Q: What does r2SCAN give for Y₄Rh₃Pd₉ intermetallic in Pm-3m, cubic?
A: The net magnetisation per formula unit is 0.00 Bohr magnetons.

Task: estimate the r²SCAN+rVV10 result for Th3P4-type Zr₃N₄.
Answer: magnetic moment 0.00 μB per formula unit

Q: What does r²SCAN+U give for wolframite-type FeMoO₄ (remark: the magnetic order is undecided)?
A: The magnetic moment per formula unit is 4.00 μB.

Task: estimate the r2SCAN result for the cesium silver lead chloride Cs₂AgPbCl₅ in Ima2, orthorhombic.
Answer: total spin moment 0.00 μB per formula unit

Task: estimate the PBEsol result for URhIn intermetallic in P-62m, hexagonal (remark: other calculations of this phase find no net moment).
Answer: magnetic moment 1.86 μB/formula unit

Q: What does r²SCAN+rVV10 give for CdIn₄Sb₄Se in R3m, rhombohedral?
A: The total spin moment is 0.00 μB/formula unit.

Q: What does r2SCAN give for Ag₃Ir(CN)₆ in P-31m, trigonal?
A: The magnetic moment per formula unit is 0.00 μB.

Task: estimate the r²SCAN+U result for Ca2FeGaO5 in Ima2.
Answer: magnetic moment 0.00 μB per formula unit

Q: What does PBEsol give for the calcium manganese cobalt hydride Ca₂MnCoH₈ in Amm2, orthorhombic (remark: the magnetic order is undecided)?
A: The total magnetic moment per formula unit is 0.00 μB.

Q: What does r2SCAN give for SnV2O6 in C2/m?
A: The total magnetic moment is 0.00 μB/formula unit.

Q: What does PW91 give for the zirconium vanadium fluoride ZrVF₆ in I4/mmm, tetragonal?
A: The total magnetic moment is 0.00 μB/formula unit.

Task: estimate the r²SCAN+rVV10 result for the rubidium uranium plutonium sulfide Rb₃UPu₂S₆ in C2/m, monoclinic.
Answer: magnetic moment 13.00 μB/formula unit

Task: estimate the r2SCAN result for the sodium lithium arsenide NaLi₂As in P6₃/mmc, hexagonal.
Answer: total spin moment 0.00 μB/formula unit

Task: estimate the PBEsol result for Cu2CoAg in Pmmm (remark: another spin order may be lower).
Answer: total spin moment 1.58 μB per formula unit

Q: What does rev-vdW-DF2 give for the bismuth antimonide Bi₂Sb in R-3m, rhombohedral?
A: The magnetic moment is 0.00 μB/formula unit.

Q: What does r²SCAN+rVV10 give for ZrAsS in Immm, orthorhombic?
A: The total magnetic moment is 0.00 μB/formula unit.